According to r2SCAN, SnGe2N2 (Cmc21) has a density of 5.42 g/cm³, an energy above competing phases of 109 meV/atom and a cohesive energy of 4.12 eV/atom.

At the r²SCAN with HSE06 band edges level, hydrogen at an interstitial site (H_i) in SrSiN2 (P21/c) (under the most favorable growth conditions for the defect) shows a formation energy with Fermi level in mid gap of 1.46 eV.

According to r²SCAN+rVV10, CsRbSrI4 (I4mm) has an electron mass (in the ab plane) of 0.38 m_e and an electron mass (along c) of 0.57 m_e.

At the HSE06 level, a (110) slab of Na3VOS3 (Cmc21) (outermost layer NaS, subsurface Na, from the bulk band edges) shows a surface electron affinity of 3.14 eV.